DFT-r2SCAN gives Y8GaSn2 in C2/m, monoclinic a heat of formation of -0.4 eV/atom.
DFT-r2SCAN predicts that CaMgPt in Pnma, orthorhombic has a C44 of 41.3 GPa, a C55 of 26.5 GPa and a C66 of 33.7 GPa.
DFT-r2SCAN predicts that Y2NiRuGa4 in Amm2 has an ε′(633 nm) of 1.1 and an imaginary part of the dielectric function at 633 nm of 19.
DFT-HSE06 predicts that Cr4O2SeS in Pm has a theoretical energy gap of 2.0 eV.
DFT-r2SCAN predicts that BaCdPF in P4/nmm has a ρ of 5.53 g/cm3, an energy relative to competing phases of -8 meV/atom and a cohesive energy of the solid of 3.89 eV/atom.
DD-RSH-CAM gives a chromium atom occupying a lead lattice site in Rb2PbO3 in Pnma, orthorhombic (remark: further charges may be stable) an E(+1/0) - E_VBM of 3.86 eV and an E_CBM - E(+1/0) of 0.39 eV.
DFT-r2SCAN gives Ni4Zn3In in R-3m, rhombohedral an electric field gradient Vzz at In of -1.14 ×10²¹ V/m², an asymmetry parameter of the electric field gradient at In of 0.00, a magnitude of e²qQ/h at the In site of 21.4 MHz and a maximum indium nuclear quadrupole resonance (NQR) frequency of 3.56 MHz.
SevenNet-l3i5 (machine-learned potential) predicts that Zr3ON in R-3, rhombohedral has a volume of 14 Å³ per atom.
DFT-HSE06 predicts that Cs2TaBr4F2 in C2/m has a theoretical energy gap of 2.5 eV.
DFT-r2SCAN gives TlSrCl3 in Pnma, orthorhombic a shear modulus of 8 GPa and an elastic modulus (E) of 21 GPa.
PET-OMAD-S (machine-learned potential) gives Ga4Al3N4As3 in R3m, rhombohedral an elastic tensor component C44 of 32.26 GPa, a VRH Poisson's ratio of 0.342, an estimated Vickers hardness (empirical correlation) of 5.444 GPa, a longitudinal wave speed cL in a polycrystal of 5.519 km s⁻¹, a polycrystalline shear wave velocity of 2.706 km s⁻¹ and a θD from elastic constants of 363.4 K.
r2SCAN + spin-orbit coupling gives CsRbCdSn in P21/m, monoclinic a spin splitting of the valence band of 0.00 meV, a linear spin-splitting coefficient for holes of 0.00 eV Å, a conduction-band spin splitting of 0.00 meV and a linear spin-splitting coefficient of the conduction band of 0.00 eV Å.
DFT-HSE06 gives Li3Zn4NbS8 in P-4, tetragonal a theoretical minimum vertical gap between the valence and conduction bands of 1.87 eV.
r2SCAN+rVV10 predicts that Cu4Te3S in Pmn21, orthorhombic has a shear modulus of 10 GPa and an elastic modulus (E) of 29 GPa.
DFT-r2SCAN predicts that La2ScPd2 in P4/mbm, tetragonal has an average Bader charge of La of 1.22 e, an average Bader charge of Sc of 0.81 e and an average Bader charge of Pd of -1.63 e.
DFT-r2SCAN gives Bi2Mg4O9 in P-3c1, trigonal (300 K) a lattice contribution to the thermal conductivity of 8.0 W m-1 K-1, an isotopically pure lattice thermal conductivity of 8.1 W m-1 K-1, a phonon thermal conductivity for a grain size of 100 nm of 4.2 W m-1 K-1, a lattice thermal diffusivity αL of 2.9 mm²/s, a constant-volume volumetric heat capacity ρc_v of 2.76 MJ/(m³ K) and a heat-capacity-weighted mean anharmonic linewidth relative to frequency (%) of 1.3.